[r2SCAN with HSE06 band edges] Zn2CdS3 (Cc), Cr-for-Zn substitution, site at 0.0 0.25 0.5, multiplicity 4, Wyckoff letter a: emission width at 300 K (electron capture at charge +1) = 0.36 eV
[r2SCAN] Ni2UB2C (001) surface (I4/mmm), outermost layer UC, subsurface B: work function = 3.23 eV